DFT results

At the PET-OMAD-S (machine-learned potential) level, orthorhombic Cd3Mg2STe4 in Imm2, #44 shows a conventional cell volume of 635.3 Å³ and a number of formula units Z of 2.
At the RPBE level, W2VN3 in P-6m2 shows a conventional cell volume (6 atoms) of 60.01 Å³.
According to revPBE+D3(BJ), orthorhombic Na4Au2SbAs in Amm2, #38 has a conventional cell volume of 361.0 Å³ and a number of atoms in the cell of 16.
At the EAM (force field) level, Co2Ni3Cu2 in R3m shows a conventional cell volume (hexagonal axes) of 235.8 Å³ and a number of formula units Z of 3.
According to r²SCAN+rVV10, CrGa in P213 (remark: not the ground state; doubtful) has a conventional cell volume (Z = 4) of 104.8 Å³.
According to DFT-LDA, Cr3Si-type Mo3Pt has a conventional cell volume of 119.8 Å³ and a number of formula units Z of 2.
According to DFT (PBEsol), rhombohedral ZrSi4C3Ge2 in R3m, #160 has a conventional cell volume (hexagonal axes) of 421.8 Å³ and a number of atoms in the cell of 30.
At the MACE-MPA-0 (machine-learned potential) level, monoclinic Rb4TeSSe4 in Cm, #8 shows a conventional cell volume of 740.6 Å³ and a number of atoms in the cell of 20.
At the revPBE+U+D3(BJ)-ATM level, tetragonal Mg3ZnO4 in P4/mmm, #123 shows a conventional cell volume of 75.82 Å³ and a number of formula units Z of 1.
According to r2SCAN meta-GGA, YMg3N3 in R-3m has a conventional cell volume (hexagonal axes, Z = 12) of 1103 Å³ and a volume per atom of 13.13 Å³.
According to PBE+D3(BJ), trigonal Ge3S2Se4 in P3m1, #156 has a conventional cell volume of 191.7 Å³ and a number of formula units Z of 1.
According to PET-OMat-S (machine-learned potential), orthorhombic TaNb2C3 in Immm, #71 has a conventional cell volume (12 atoms) of 136.4 Å³ and a volume per atom of 11.37 Å³.
At the DFT (PBEsol) level, orthorhombic W2Rh3Co3 in Amm2, #38 shows a conventional cell volume (Z = 2) of 202.6 Å³.
At the DFT (PBEsol) level, trigonal CaSnTeO6 in P312, #149 shows a conventional cell volume (Z = 1) of 121.0 Å³ and a volume per atom of 13.45 Å³.
At the SCAN level, orthorhombic TiOCl in Pmmn, #59 shows a conventional cell volume of 104.2 Å³ and a number of atoms in the cell of 6.
According to PBE+D3(BJ), trigonal AuBSe2 in P3m1, #156 has a conventional cell volume of 76.07 Å³ and a number of atoms in the cell of 4.
According to DFT (PBEsol), rhombohedral Hf2Ta2C3 in R3m, #160 has a conventional cell volume (hexagonal axes) of 270.8 Å³ and a number of atoms in the cell of 21.
According to MACE-MPA-0 (machine-learned potential), orthorhombic CSi3 in Pmmn, #59 (remark: doubtful: it relaxed to a cell whose proportions differ from the given one's by over 8%) has a conventional cell volume of 116.0 Å³, a number of formula units Z of 2 and a volume per atom of 14.50 Å³.
According to MACE-MPA-0 (machine-learned potential), orthorhombic TiSiO4 in Pmc21, #26 has a conventional cell volume (Z = 2) of 223.3 Å³ and a volume per atom of 18.61 Å³.
At the r2SCAN meta-GGA level, two-layer pseudowollastonite (CaSiO3) shows a conventional cell volume of 792.0 Å³ and a number of formula units Z of 12.
At the r²SCAN+U level, ludwigite Ni5SnO4(BO3)2 shows a conventional cell volume of 700.6 Å³ and a number of atoms in the cell of 72.
According to DFT-LDA, cubic ZrW in Fd-3m, #227 has a conventional cell volume (Z = 8) of 281.3 Å³.
According to rev-vdW-DF2, trigonal TiSnS2Se2 in P-3m1, #164 has a conventional cell volume (6 atoms) of 137.6 Å³ and a volume per atom of 22.94 Å³.
According to r2SCAN meta-GGA, monoclinic Sn3GeO5 in P21, #4 has a conventional cell volume of 296.8 Å³, a number of atoms in the cell of 18 and a volume per atom of 16.49 Å³.
At the DFT (PBEsol) level, orthorhombic Ta4TiPt3 in Cmmm, #65 shows a conventional cell volume (16 atoms) of 259.0 Å³ and a volume per atom of 16.19 Å³.
According to MACE-MPA-0 (machine-learned potential), orthorhombic Al4TiSnO10 in Amm2, #38 has a conventional cell volume (Z = 2) of 348.9 Å³.
According to rev-vdW-DF2, orthorhombic SiTe in Cmc21, #36 has a conventional cell volume of 230.0 Å³ and a number of formula units Z of 4.
According to r2SCAN meta-GGA, monoclinic Mg2Ga2O5 in P21/m, #11 has a conventional cell volume of 722.2 Å³, a number of formula units Z of 8 and a volume per atom of 10.03 Å³.
According to DFT-LDA, SrPb2SnO in P4/mmm has a conventional cell volume (5 atoms) of 122.0 Å³.
According to r2SCAN meta-GGA, orthorhombic HgCd3O4 in Pmn21, #31 has a conventional cell volume of 265.4 Å³ and a number of formula units Z of 2.
At the r²SCAN+rVV10 level, tetragonal CaInP in P4/nmm, #129 shows a conventional cell volume of 152.2 Å³ and a number of atoms in the cell of 6.
At the r2SCAN meta-GGA level, 1T-TaSe2 in P-3m1 shows a conventional cell volume of 69.72 Å³ and a number of atoms in the cell of 3.